Simulation summary

Crystal; Symmetry; Functional; Remark; Total magnetic moment per formula unit [μB]
Pt2Sn3; P63/mmc; r²SCAN+rVV10; -; 0.00
monoclinic VZrS3Se; Cm; HSE06+D3(BJ); another spin order may be lower; 1.00
monoclinic LiSr2Mg2GaN4; C2/m; DFT-r2SCAN; -; 0.00
hexagonal TaRh3Si; P63/mmc; DFT-r2SCAN; -; 0.00
monoclinic Mg5Zn2O7; C2/m; DFT-r2SCAN; -; 0.00
hexagonal ZrMn6GaSi5; P-6m2; DFT-r2SCAN; other calculations of this phase find no net moment; 12.38
tetragonal Ti2CO; I41/amd; DFT-r2SCAN; -; 0.00
AgAuInSb; P3m1; DFT-r2SCAN; -; 0.00
cubic Rb2PaTaO6; Fm-3m; DFT-r2SCAN; -; 0.00
triclinic Sc4As2O9; P1; r²SCANh; -; 0.00
cubic La4As3; I-43d; DFT-r2SCAN; -; 0.00
tetragonal CrFeAs; P4/nmm; DFT-PBEsol; "doubtful; another spin order may be lower"; 0.95